Simulation summary

Hg4ZnSe4Te (Imm2)
functional: PET-OMAD-S (machine-learned potential)
conventional cell volume (20 atoms): 571.7 Å³

double perovskite barium magnesium tungstate
functional: r2SCAN+rVV10
conventional cell volume: 528.0 Å³
number of formula units Z: 4

CrB-type nickel monoboride
functional: HSE06
conventional cell volume (Z = 4): 62.65 Å³
volume per atom: 7.831 Å³

HfSnO4 (Pnc2)
functional: HSE06
conventional cell volume: 144.6 Å³
number of formula units Z: 2
volume per atom: 12.05 Å³

YCuSe$_2$ (C2/m, No. 12)
functional: MACE-MPA-0 (machine-learned potential)
conventional cell volume (Z = 4): 379.0 Å³

BaCaH$_4$ (Pnma, No. 62)
functional: r2SCAN
conventional cell volume: 354.5 Å³
number of formula units Z: 4
volume per atom: 14.77 Å³

Hf$_2$AgIn (P4mm, No. 99)
functional: PBEsol
conventional cell volume: 81.13 Å³
number of atoms in the cell: 4

niobium monophosphide (Cmcm, No. 63)
functional: r2SCAN+SOC
conventional cell volume: 123.6 Å³
number of atoms in the cell: 8
volume per atom: 15.45 Å³

W$_2$OsN (P$\bar{6}$m2, No. 187)
functional: r2SCAN
conventional cell volume: 50.32 Å³
number of atoms in the cell: 4

AgNi$_2$O$_4$ (P2/m, No. 10)
functional: r2SCAN
conventional cell volume: 82.39 Å³
number of formula units Z: 1

CaPd$_7$ (Fm$\bar{3}$m, No. 225)
functional: GFN1-xTB (tight binding)
conventional cell volume (Z = 4): 495.3 Å³

germanium(II) selenide (R$\bar{3}$m, No. 166)
functional: r2SCAN+D4
conventional cell volume (hexagonal axes): 333.6 Å³
number of formula units Z: 6

potassium monosilicide (P3m1, No. 156)
functional: r2SCAN+D4
conventional cell volume (4 atoms): 135.7 Å³
volume per atom: 33.94 Å³

thallium indium selenide (I4/mcm, No. 140)
functional: HSE06+D3
conventional cell volume: 425.0 Å³
number of formula units Z: 4

LuNi$_4$Ga$_2$Al (R$\bar{3}$m, No. 166)
functional: HSE06
conventional cell volume (hexagonal axes, Z = 3): 334.1 Å³

CaSeO4 (I41/a)
functional: r2SCAN
conventional cell volume: 297.2 Å³
number of formula units Z: 4